orthorhombic BaLiAs (space group Cmcm, orthorhombic) by r2SCAN-L (remark: doubtful: it includes the strain energy of another functional's geometry) → E_form -0.96 eV/atom
cubic LaScGaAl (space group F4̄3m, cubic) by r2SCAN meta-GGA → E_form -0.46 eV/atom